First-principles data

DFT (r2SCAN) gives LaS2Y in P4/mmm an imaginary part of the interband dielectric function at 0.5 eV of 8.7, an imaginary part of the interband dielectric function at 0.75 eV of 4.0, an imaginary part of the interband dielectric function at 1 eV of 2.5, an imaginary part of the interband dielectric function at 1.25 eV of 1.9, an imaginary part of the interband dielectric function at 1.5 eV of 1.9 and an imaginary part of the interband dielectric function at 2 eV of 1.9.
DFT (r2SCAN) gives CaPdSi3Sr in Fmmm an imaginary part of the interband dielectric function at 0.5 eV of 45, an imaginary part of the interband dielectric function at 0.75 eV of 26, an imaginary part of the interband dielectric function at 1 eV of 10, an imaginary part of the interband dielectric function at 1.25 eV of 8.1, an imaginary part of the interband dielectric function at 1.5 eV of 10 and an imaginary part of the interband dielectric function at 2 eV of 11.
DFT (r2SCAN) gives Hf3Mo8Sc in R3m an imaginary part of the interband dielectric function at 0.5 eV of 43, an imaginary part of the interband dielectric function at 0.75 eV of 38, an imaginary part of the interband dielectric function at 1 eV of 46, an imaginary part of the interband dielectric function at 1.25 eV of 44, an imaginary part of the interband dielectric function at 1.5 eV of 45 and an imaginary part of the interband dielectric function at 2 eV of 39.
DFT (r2SCAN) predicts that Sc5RhIn4 in P4/mmm has an imaginary part of the interband dielectric function at 3 eV of 13 and an imaginary part of the interband dielectric function at 5 eV of 11.
DFT (r2SCAN) gives GaNiV6 in Pm-3 an imaginary part of the interband dielectric function at 3 eV of 18 and an imaginary part of the interband dielectric function at 5 eV of 9.5.
DFT (r2SCAN) predicts that AgHfPt2 in I4/mmm has an imaginary part of the interband dielectric function at 3 eV of 16 and an imaginary part of the interband dielectric function at 5 eV of 9.7.
DFT (r2SCAN) predicts that AsGa3La2Pt4 in P-4m2 has an imaginary part of the interband dielectric function at 3 eV of 7.6 and an imaginary part of the interband dielectric function at 5 eV of 8.4.
DFT (r2SCAN) gives Y3Rh2In3 in P-62m an imaginary part of the interband dielectric function at 3 eV of 12 and an imaginary part of the interband dielectric function at 5 eV of 6.5.